Computed values

Calculations on ThMn2Si2 (I4/mmm) with r2SCAN meta-GGA yield a total spin moment of 0.00 μB/formula unit. With DFT (PBEsol), we obtain for Ba1 Nb1 O6 Ta1 (P-6) a magnetic moment of 0.00 μB per formula unit. Calculations on Li2CrInO4 (C2/m) with TM yield a total magnetic moment of 0.00 μB/formula unit. With r²SCAN+rVV10, we obtain for Cs1 Na1 S1 (P4/nmm) a magnetic moment of 0.00 μB/formula unit. Calculations on Cr2Se3S (Cm) with TASK (remark: doubtful: the cells may be in different spin or electronic states, so their differences needn't come from the stated change; another spin order may be lower) yield a net magnetic moment of 4.00 μB/formula unit. With r2SCAN meta-GGA, we obtain for Al17 Ga3 Mo2 Nb1 Tc1 (P312) a magnetic moment of 0.00 μB/formula unit. With r²SCAN+D4, we obtain for Bi2 O2 Se1 (C2/m) a magnetic moment of 0.00 μB per formula unit. With BEEF-vdW, we obtain for Br3 Ca2 I3 Na2 (R3) a total spin moment of 0.00 μB per formula unit. With DFT (PBE), we obtain for Ni2 Se2 Tl1 (I4/mmm) a total magnetic moment of 0.00 μB/formula unit. Calculations on Cr1 Zn12 (Im-3) with BLYP (remark: not the ground state) yield a magnetic moment per formula unit of 2.67 μB. Calculations on Al2 Nb1 Rh3 (P4/mmm) with r2SCAN meta-GGA yield a net moment m per formula unit of 0.00 μ_B. Calculations on Cr2 O1 Rb1 Se2 (P4/mmm) with r2SCAN meta-GGA yield a net moment of 0.00 μB/formula unit.